Simulation summary

## ordered HgSnAs0.5Sb1.5 (C2)
PET-OMAD-S (machine-learned potential) results
conventional cell volume (16 atoms): 520.5 Å³

## K2MgNiF6 (P4/mmm)
r²SCAN+rVV10 results
conventional cell volume (20 atoms): 251.4 Å³

## Mg2V4B10F (C2/m)
r²SCAN results
conventional cell volume: 297.8 Å³
number of atoms in the cell: 34
volume per atom: 8.760 Å³

## cubic perovskite lead metastannate
PET-OMat-S (machine-learned potential) results
conventional cell volume: 70.30 Å³
number of atoms in the cell: 5

## LiTiWCo2As3 (P3m1)
r²SCAN results
conventional cell volume: 129.7 Å³
number of atoms in the cell: 8

## LiSbS (P21/m)
r²SCAN results
conventional cell volume: 140.8 Å³
number of formula units Z: 2

## Ta2MoGa2 (P4/mbm)
PET-OMAD-S (machine-learned potential) results
conventional cell volume (Z = 2): 157.3 Å³
volume per atom: 15.73 Å³

## Ag2SiTeO6 (R3)
MACE-MPA-0 (machine-learned potential) results
conventional cell volume (hexagonal axes, Z = 3): 383.9 Å³
volume per atom: 12.80 Å³

## Sr2TiCoO6 (P4/mmm)
MACE-MPA-0 (machine-learned potential) results
conventional cell volume: 118.8 Å³
number of formula units Z: 1
volume per atom: 11.88 Å³

## InPd2Sb (P-6m2)
PBE results
conventional cell volume: 83.06 Å³
number of atoms in the cell: 4

## ZrTa3Ge2 (Fmm2)
r²SCAN results
conventional cell volume (Z = 4): 418.3 Å³
volume per atom: 17.43 Å³

## Ta7Sb (F4132)
r²SCAN results
conventional cell volume (64 atoms): 1178 Å³

## Ca2Rh (I4/mmm)
SCAN results
conventional cell volume: 161.5 Å³
number of atoms in the cell: 6

## ordered Mg0.4Zn0.6O (C2/m)
MACE-MPA-0+D3(BJ) (machine-learned potential) results
conventional cell volume: 194.2 Å³
number of atoms in the cell: 20

## Zn2PtO4 (Cmmm)
MACE-MPA-0 (machine-learned potential) results
conventional cell volume: 167.0 Å³
number of formula units Z: 2
volume per atom: 11.93 Å³

## chalcopyrite ZnGeAs2 (I-42d)
BLYP results
conventional cell volume: 408.2 Å³
number of atoms in the cell: 16

## CaYZn (Cm)
r²SCAN+SOC results
conventional cell volume: 169.5 Å³
number of atoms in the cell: 6

## K2Sr2NpO6 (C2/m)
r²SCAN results
conventional cell volume (22 atoms): 417.6 Å³

## LiCdVF6 (P-31c)
HSE06 results
conventional cell volume: 221.6 Å³
number of formula units Z: 2
volume per atom: 12.31 Å³

## 1T-SnSe2 (P-3m1)
rev-vdW-DF2 results
conventional cell volume: 78.85 Å³
number of formula units Z: 1
volume per atom: 26.28 Å³

## KAu (P63/mmc)
r²SCAN+rVV10 results
conventional cell volume: 130.5 Å³
number of formula units Z: 2

## Cs2Fe2WO7 (C2)
PBE results
conventional cell volume (Z = 2): 512.4 Å³

## W3TaS2Se6 (P3m1)
PBE+D3(BJ) results
conventional cell volume: 234.5 Å³
number of atoms in the cell: 12
volume per atom: 19.55 Å³

## La2ZnPtO6 (C2/m)
MACE-MPA-0 (machine-learned potential) results
conventional cell volume (Z = 2): 260.6 Å³
volume per atom: 13.03 Å³